{"compound": "monoclinic C₁₃H₈Br₃CuN₂O", "space_group": "#7", "method": "r2SCAN+rVV10", "distance between the nearest nitrogen and copper atoms [angstrom]": 1.92, "distance between the nearest copper and bromine atoms [angstrom]": 2.38}
{"compound": "Pd3Hf on amorphous Al2O3", "method": "r2SCAN with HSE06 band edges", "remark": "a learned potential made the glass; doubtful", "Schottky barrier to the valence band [eV]": 3.979}